- ZrMoS4 (P-6m2, hexagonal): PBE+D3(BJ) volume of the conventional unit cell (Z = 1) 115.9 Å³, volume per atom 19.31 Å³
- Sr2AuAs (Fm-3m, cubic): r2SCAN+D3(BJ) volume of the conventional unit cell 432.2 Å³, number of atoms in the cell 16
- L12 Pd3Sn (Pm-3m, cubic): TM volume of the conventional unit cell (Z = 1) 63.19 Å³, volume per atom 15.80 Å³
- Ga2AlN3 (Cm, monoclinic): GGA-PBEsol volume of the conventional unit cell (24 atoms) 265.6 Å³
- Mg5PdSn (P4/mmm, tetragonal): rev-vdW-DF2 volume of the conventional unit cell (7 atoms) 155.0 Å³, volume per atom 22.15 Å³
- Sr3Ti2PbO9 (P-3m1, trigonal): HSE06 volume of the conventional unit cell 191.7 Å³, number of atoms in the cell 15
- anatase hafnium dioxide: r²SCAN volume of the conventional unit cell 168.1 Å³, number of atoms in the cell 12
- Hf2PSe (R3m, rhombohedral): GGA-PBEsol volume of the conventional unit cell (hexagonal axes, Z = 3) 219.6 Å³
- Ta7Ni6 (R-3m): GGA-PBEsol volume of the conventional unit cell (hexagonal axes, Z = 3) 548.1 Å³
- CsAsI4 (Cmcm, orthorhombic): GGA-PBE volume of the conventional unit cell (24 atoms) 1165 Å³
- Cu2PdGeO4 (C2/m): r²SCAN volume of the conventional unit cell (16 atoms) 195.8 Å³, volume per atom 12.24 Å³
- trimagnesium diantimonide (Pn-3m, cubic): LDA volume of the conventional unit cell 282.3 Å³, number of atoms in the cell 10
- Pd8In2SnPbSb4 (Cmmm, orthorhombic): GGA-PBEsol volume of the conventional unit cell (32 atoms) 641.3 Å³
- trinickel aluminide (Pmmn, orthorhombic): GGA-PBEsol volume of the conventional unit cell 87.56 Å³, number of atoms in the cell 8
- HgAl2Se2Te2 (C2, monoclinic): GGA-PBEsol volume of the conventional unit cell (Z = 2) 399.3 Å³
- K4Cu3Br10 (I4/mmm): r2SCAN+rVV10 volume of the conventional unit cell (34 atoms) 928.5 Å³, volume per atom 27.31 Å³